Calculated properties

crystal  space group  theory  result
F-43m AlSb(110) on F-43m YNiSb(110)  -  r2SCAN+rVV10 with HSE06 band edges  VBM of AlSb relative to YNiSb -0.827 eV; CBM of AlSb relative to YNiSb 0.326 eV
orthorhombic Cu3PdSr4  Pmm2  DFT-r2SCAN  small-sphere absorption in water over the 400–700 nm range 33 μm²/μm³; small-sphere absorption in water over the 700–1350 nm range 8.3 μm²/μm³
tetragonal AlAgO2  I-42d  r2SCAN+D3(BJ)  theoretical minimum vertical band gap 1.392 eV
rhombohedral AlGa4Mg2Ba  R-3m  DFT-r2SCAN  ρ × λ (worst axis) 51.8 ×10⁻¹⁶ Ω m²